First-principles data

compound & symmetry & functional & result \\
\hline
InGa₅TeSe₃S₂ & Cm & r2SCAN+D3(BJ) & cell volume V (24 atoms) 612.8 Å³; volume per atom 25.53 Å³ \\
KAg₃ZnS₃ & P6̄c2 & r2SCAN+rVV10 & volume of the conventional unit cell 362.4 Å³; number of atoms in the cell 16 \\
K₂LiSi₄As₅Te₂ & Cmc2₁ & r²SCAN & unit cell volume 1514 Å³; number of formula units Z 4 \\
Ca₃MgZn₃ & Imm2 & HSE & volume of the unit cell (Z = 2) 376.4 Å³; volume per atom 26.89 Å³ \\
Gd₂Bi₂Ti₃O₁₂ & Pc & r2SCAN+U & volume of the conventional unit cell (38 atoms) 476.9 Å³ \\
CoNi₂Si₆ & Immm & r²SCAN & cell volume 228.7 Å³; number of formula units Z 2 \\
Hf₄RhAu & P4/mmm & r2SCAN+SOC & cell volume V 116.5 Å³; number of formula units Z 1 \\
CdHgSe2 & P-4m2 & GGA-PBEsol & cell volume 114.5 Å³; number of atoms in the cell 4 \\